First-principles data

| Crystal | Space group | Theory | ⟨γ⟩_Wulff (MLIP-relaxed slabs, not DFT-relaxed) [J/m2] | Percentage area of the dominant form in the equilibrium habit, from slabs optimised with a machine-learned interatomic potential and not DFT [%] | Flatness of the equilibrium crystal shape from slabs relaxed with a machine-learning potential rather than DFT | Elongation of the Wulff construction from slabs optimized with a machine learning interatomic potential but not with DFT | Equilibrium morphology sphericity (slabs optimised by ML potential, not by DFT) |
|---|---|---|---|---|---|---|---|
| GdScWO₆ | P321 | a learned potential, on slabs that it relaxed and DFT didn't | 1.21 | 53 | 1.03 | 1 | 0.95 |